DFT results

At the r2SCAN shifted to the HSE06 gap level, Cu2Ti3P6TeO24 (R3) shows a calculated blueshift of the absorption onset from the bandgap of 0.01 eV, an optical absorption edge at 10 μm⁻¹ (direct transitions only) of 2.35 eV, an α at 589 nm (direct transitions only) of 0.00 per μm and an ideal PCE at 0.5 μm absorber thickness (direct transitions only) of 18.9 %. According to r2SCAN shifted to the HSE06 gap, BaSrPdO3 (C2/m) has a calculated blueshift of the absorption onset from the bandgap of 1.35 eV, an optical absorption edge at 10 μm⁻¹ (direct transitions only) of 3.54 eV, an α at 589 nm (direct transitions only) of 0.00 per μm and an ideal PCE at 0.5 μm absorber thickness (direct transitions only) of 3.0 %. According to r2SCAN+rVV10 shifted to the HSE06 gap, Tl2TiI4Br2 (C2/m) has a calculated blueshift of the absorption onset from the bandgap of 0.25 eV, an optical absorption edge at 10 μm⁻¹ (direct transitions only) of 2.25 eV, an α at 589 nm (direct transitions only) of 4.7 per μm and an ideal PCE at 0.5 μm absorber thickness (direct transitions only) of 21.8 %. At the r2SCAN+rVV10 shifted to the HSE06 gap level, Tl3Ba2USe6 (C2/m) shows a calculated blueshift of the absorption onset from the bandgap of 0.20 eV, an optical absorption edge at 10 μm⁻¹ (direct transitions only) of 2.48 eV, an α at 589 nm (direct transitions only) of 1.7 per μm and an ideal PCE at 0.5 μm absorber thickness (direct transitions only) of 19.1 %. According to r2SCAN+rVV10 shifted to the HSE06 gap, Cs3Cd2GeBr9 (P-3m1) has a calculated blueshift of the absorption onset from the bandgap of 1.27 eV, an optical absorption edge at 10 μm⁻¹ (direct transitions only) of 3.04 eV, an α at 589 nm (direct transitions only) of 0.00 per μm and an ideal PCE at 0.5 μm absorber thickness (direct transitions only) of 2.7 %. At the r2SCAN shifted to the HSE06 gap+SOC level, Tl3NbSe3S (R3m) shows a calculated blueshift of the absorption onset from the bandgap of 0.20 eV, an optical absorption edge at 10 μm⁻¹ (direct transitions only) of 2.77 eV, an α at 589 nm (direct transitions only) of 0.00 per μm and an ideal PCE at 0.5 μm absorber thickness (direct transitions only) of 12.6 %. At the r2SCAN+rVV10 shifted to the HSE06 gap level, MoTe3 (P21/c) shows a calculated blueshift of the absorption onset from the bandgap of 0.03 eV, an optical absorption edge at 10 μm⁻¹ (direct transitions only) of 0.87 eV, an α at 589 nm (direct transitions only) of 34 per μm and an ideal PCE at 0.5 μm absorber thickness (direct transitions only) of 13.5 %. At the r2SCAN shifted to the HSE06 gap+SOC level, Pb4AtBr7 (P3m1) shows a calculated blueshift of the absorption onset from the bandgap of 0.50 eV, an optical absorption edge at 10 μm⁻¹ (direct transitions only) of 3.07 eV, an α at 589 nm (direct transitions only) of 2.5 per μm and an ideal PCE at 0.5 μm absorber thickness (direct transitions only) of 20.1 %.